Computed values

Sr2Ir2Cu (Immm)
functional: r²SCAN
elastic stiffness constant C11: 149 GPa
elastic stiffness constant C12: 81.1 GPa
elastic stiffness constant C13: 37.2 GPa
elastic stiffness constant C22: 236 GPa
elastic stiffness constant C23: 55.8 GPa
elastic stiffness constant C33: 119 GPa

NiMnO(BO3) (Pc)
functional: r2SCAN+U
elastic stiffness constant C46: 8.1 GPa

Mg2Ni2Ge3 (C2/m)
functional: r²SCAN
elastic stiffness constant C11: 165 GPa
elastic stiffness constant C12: 52.1 GPa
elastic stiffness constant C13: 64.3 GPa
elastic stiffness constant C22: 189 GPa
elastic stiffness constant C23: 90.0 GPa
elastic stiffness constant C33: 158 GPa

Ca4As2Se (Fd-3m)
functional: r2SCAN+rVV10
elastic stiffness constant C11: 49.2 GPa
elastic stiffness constant C12: 33.1 GPa
elastic stiffness constant C44: 15.7 GPa

CrOF (P2_1/c)
functional: r2SCAN+U
elastic stiffness constant C44: 122 GPa
elastic stiffness constant C55: 73.2 GPa
elastic stiffness constant C66: 90.0 GPa
elastic stiffness constant C15: 4.9 GPa
elastic stiffness constant C25: 2.2 GPa
elastic stiffness constant C35: -7.8 GPa

Y3Pd2In2 (Cmmm)
functional: r²SCAN
elastic stiffness constant C11: 99.1 GPa
elastic stiffness constant C12: 64.7 GPa
elastic stiffness constant C13: 68.7 GPa
elastic stiffness constant C22: 108 GPa
elastic stiffness constant C23: 46.6 GPa
elastic stiffness constant C33: 101 GPa

Sr3CaSi8 (R32)
functional: r²SCAN
elastic stiffness constant C11: 115 GPa
elastic stiffness constant C12: 42.8 GPa
elastic stiffness constant C13: 35.1 GPa
elastic stiffness constant C33: 129 GPa
elastic stiffness constant C44: 31.1 GPa
elastic stiffness constant C14: -14.8 GPa

MnTiV4O12 (C2)
functional: r2SCAN+U
elastic stiffness constant C11: 102 GPa
elastic stiffness constant C12: 56.5 GPa
elastic stiffness constant C13: 28.5 GPa
elastic stiffness constant C22: 100 GPa
elastic stiffness constant C23: 26.5 GPa
elastic stiffness constant C33: 84.7 GPa